Simulation summary

[r²SCAN+rVV10] CsRbNpBr6 (P-31c): sizes of spin moments (with spin-orbit coupling, Np) = 2.82 μB, net spin moment (with spin-orbit coupling) = 2.88 μB per formula unit
[r²SCAN+rVV10] I4/mmm Ca4Sb2O(001) on Fm-3m NaI(100): work of separation = 0.650 J/m², shortest distance across = 3.15 Å, interface dipole = 0.0774 eV
[DFT-HSE06] ScPdNi4 (F-43m): lowest optical phonon at the zone centre (negative if imaginary) = 133.6 cm⁻¹
[r²SCAN+rVV10] C14H14B2N2O12Pt (P-1): nearest neighbours (H–O) = 0.97 Å, nearest neighbours (N–H) = 1.04 Å, nearest neighbours (H–C) = 1.08 Å, nearest neighbours (C–O) = 1.23 Å, nearest neighbours (B–O) = 1.35 Å, nearest neighbours (C–C) = 1.38 Å
[DFT-r2SCAN] Ag2CuAsO4 (P1) (remark: signs depend on the cell's orientation): second-harmonic coefficient (d23) = 43.6 pm/V, second-harmonic coefficient (d16) = 40.0 pm/V, second-harmonic coefficient (d31) = 11.1 pm/V, second-harmonic coefficient (d14) = -3.27 pm/V
[r²SCAN with HSE06 band edges] BiRhSe (P213), phosphorus atom occupying a selenium lattice site (P_Se), in the growth that favours it most: formation energy with Fermi level in mid gap = 1.10 eV
[r²SCAN+rVV10] SnGeTe3 (P-31m): permittivity at 633 nm (ε1) = 12, permittivity at 633 nm (ε2) = 11
[r²SCAN+rVV10] C10H9N3 (P-1): mean electron effective mass = 5.10 electron masses
[DFT-r2SCAN] InZr2TiN5 (Cmc21): calculated least direct gap = 0.68 eV
[rev-vdW-DF2] NaPtAsS2 (Pca21): density = 5.72 g/cm³, energy above competing phases = 23 meV/atom
[r²SCAN with HSE06 band edges] AgAlGe2O6 (C2/c), missing silver atom (v_Ag), in equilibrium with the phases into which the crystal would decompose (remark: further charges may be stable): formation energy with Fermi level in mid gap = 0.11 eV
[PET-OMat-S (machine-learned potential)] Ru4Al (I4/m): volume = 14 Å³ per atom